Within RPBE, the (0001) surface of chromium niobium sulfide CrNb4S8 (P63/mmc, No. 194) is found to have an adsorption energy of O by RPBE of -0.44 eV, an adsorption energy of CO by RPBE of -1.23 eV and an adsorption energy of O less that of CO by RPBE of 0.79 eV. Within rSCAN, VPt intermetallic (Pm-3m, No. 221) (fixed VRu cell) (remark: doubtful) is found to have a density of states within about 0.2 eV of the Fermi level of 1.285 states/eV per atom, a mean Fermi velocity of 3.507 10⁵ m/s and a spin polarisation near the Fermi level of 42.35 %. thortveitite-type indium disilicate was studied in DFT-r2SCAN, where its bulk modulus equals 171 GPa. Within HSE06+BSE, the cesium gallium fluoride CsGaF4 (P4/mmm, No. 123) is found to have a binding energy of the lowest direct exciton of 1.543 eV, an energy of the lowest bright exciton of 6.592 eV and a refractive index at 589 nm with excitons of 1.564. Sr2AgAuO4 (C2/m) was studied in DFT-r2SCAN, where its electron density of states mass equals 3.4 m_e, its effective density of conduction states at 300 K equals 1.5e+20 per cm³, its distance to the next conduction band equals 1.74 eV, its hole mass equals 0.84 m_e, its hole density of states mass equals 3.2 m_e and its effective density of valence states at 300 K equals 1.4e+20 per cm³. Within r2SCAN+rVV10, the palladium fluoride PdF5 (C2/c, No. 15) (remark: without LO-TO splitting) is found to have a highest zone-center phonon frequency of 669 cm⁻¹. Within DFT-r2SCAN, Ag4ZnIn (P4/mmm) is found to have an electrons per atom (filled shells, Ag 4d) of 9.8, a band centre from the Fermi level (filled shells, Ag 4d) of -5.09 eV, an electrons per atom (filled shells, Zn 3d) of 10, a band centre from the Fermi level (filled shells, Zn 3d) of -7.76 eV, an electrons per atom (filled shells, In 5s) of 1.3 and a band centre from the Fermi level (filled shells, In 5s) of -5.74 eV. HfNbS4 (P2/m) was studied in r2SCAN+rVV10, where its field gradient Vzz (Hf) equals -8.50 ×10²¹ V/m², its field gradient's asymmetry (Hf) equals 0.41, its quadrupole coupling size (Hf) equals 693 MHz, its highest NQR line (Hf) equals 146 MHz, its field gradient Vzz (Nb) equals -5.02 ×10²¹ V/m² and its field gradient's asymmetry (Nb) equals 0.43. Within r2SCAN+rVV10, BaAg9 (Cmmm) is found to have a net magnetic moment of 0.00 μB per atom. CaGaO(BO3) (Ccc2, No. 37) was studied in DFT-r2SCAN, where its largest Pockels coefficient equals 1.17 pm/V, its largest n3r equals 5.53 pm/V and its largest n3r over the permittivity along the field equals 0.69 pm/V. a-As41S59 was studied in r2SCAN with HSE06's shift (remark: a learned potential made the glass), where its refractive index at 1550 nm equals 2.474. ZnGa7 intermetallic (Pm, No. 6) (spin-orbit: if heavy) was studied in r2SCAN with the coupling to phonons, where its Sommerfeld coefficient γ in r2SCAN, with any correction for spin-orbit coupling equals 5.51 mJ/(mol K²).